Ca3RuIn3Sn2 [No. 189] by DFT (r2SCAN) => quadrupole coupling size (Ru) 10.3 MHz, highest NQR line (Ru) 3.08 MHz, field gradient Vzz (In) -9.43 ×10²¹ V/m², field gradient's asymmetry (In) 0.44, quadrupole coupling size (In) 176 MHz, highest NQR line (In) 28.9 MHz
NbICl3 [No. 71], (031) facet by r²SCAN+rVV10 => surface energy 0.1 J/m²
bismuth copper oxyselenide [No. 129] by r²SCAN shifted to the HSE06 gap => refractive index at 589 nm (across c) 4.20, refractive index at 589 nm (along c) 4.27
15R-silicon carbide [No. 160], at 10 GPa by DFT (r2SCAN) (remark: without LO-TO splitting) => top optical phonon 987 cm⁻¹ [observed: SiC (15R, R3m) at ambient pressure: highest zone-centre phonon = 965 cm⁻¹ (Raman)]
Rh6B2P [C2/m] by DFT (r2SCAN) => states at the Fermi level 0.37 per eV per atom
MgHF [No. 31] by hybrid DFT (HSE06) => computed band gap 6.0 eV
cubic barium fluoride [No. 225], chlorine replacing fluorine by r²SCAN with HSE06 band edges (remark: further charges may be stable) => zero phonon line (electron capture at charge +2) 7.02 eV, relaxation energy (electron capture at charge +2) 3.82 eV, mean phonon energy (electron capture at charge +2) 54 meV, lower bound on the Huang Rhys factor (electron capture at charge +2) 71.1, classical barrier to nonradiative capture (electron capture at charge +2) 0.67 eV, emission peak if radiative (electron capture at charge +2) 3.20 eV
HfRhIr2 [No. 123] by DFT (r2SCAN) => volume 15 Å³ per atom
CuAl [No. 51] by DFT (r2SCAN) => interband ε2 (3 eV) 16, interband ε2 (5 eV) 5.6
YCuO3 [No. 167] by r²SCAN+U => net moment 0.0 μB per atom
Hf6NiSn2 [No. 189] by DFT (r2SCAN) => elastic constant (C11) 219 GPa, elastic constant (C12) 76.2 GPa, elastic constant (C13) 103 GPa, elastic constant (C33) 165 GPa, elastic constant (C44) 93.0 GPa
bismuth indate [No. 36] by hybrid DFT (HSE06) => computed band gap 3.0 eV
Ag2SnSeS2 [No. 9], gap: HSE06, wavelength: 589, thickness: 500 by DFT (r2SCAN) => computed Kane energy of the transition across the least direct gap 1.41 eV
In24Sn5 [No. 217] by DFT (r2SCAN) => volume 27 Å³ per atom
Cs2HgSnTe4 [I-42m] by r²SCAN+rVV10 => shear modulus 10 GPa, Young's modulus 26 GPa
Fe5Pt2PdNi2 [No. 123], +2.4% (100) biaxial strain by DFT (r2SCAN) => net moment 1.7 μB per atom